First-principles data

formula	symmetry	theory	result
Ru₂VSi	#123	r²SCAN	unit cell volume 51.48 Å³; number of atoms in the cell 4; volume per atom 12.87 Å³
TiW	Cmmm	r²SCAN	unit cell volume (Z = 10) 320.8 Å³; volume per atom 16.04 Å³
scacchite (MnCl₂)	-	HSEsol	unit cell volume (hexagonal axes) 217.4 Å³; number of atoms in the cell 9
Mo₂RhB₂	#71	r²SCAN	unit cell volume 111.1 Å³; number of atoms in the cell 10
Li₂Ni₃Al₂	#139	r²SCAN	unit cell volume (Z = 2) 175.6 Å³
CaSc₂CSn	#123	r²SCAN	unit cell volume (5 atoms) 102.3 Å³; volume per atom 20.46 Å³
Cs₃Pd₄Sn₂	#42	r2SCAN+rVV10	unit cell volume 1397 Å³; number of formula units Z 4
NbPdSi	#62	GGA-PBE	unit cell volume (12 atoms) 183.5 Å³; volume per atom 15.29 Å³
full-Heusler Ba₂AuSb	-	r²SCAN	unit cell volume 564.6 Å³; number of formula units Z 4
Nb₂Pd	#69	GGA-PBEsol	unit cell volume (Z = 4) 196.7 Å³; volume per atom 16.39 Å³
Nb₂C	#164	GGA-PBE	unit cell volume (Z = 1) 42.30 Å³
Mo₂C	#60	PET-OMat (a learned potential that was trained on PBE), at its own relaxed structure and not DFT's	unit cell volume 149.9 Å³; number of formula units Z 4
1T-HfSe₂	#164	LDA	unit cell volume 69.85 Å³; number of formula units Z 1
NiTcO₃	#148	HSE06	unit cell volume (hexagonal axes, Z = 6) 312.6 Å³
CsIr2SbAs	I4mm	r²SCAN	unit cell volume 261.1 Å³; number of formula units Z 2
C₁₂H₁₆CaCl₂N₄O₄	#15	r2SCAN+rVV10	unit cell volume (Z = 4) 1611 Å³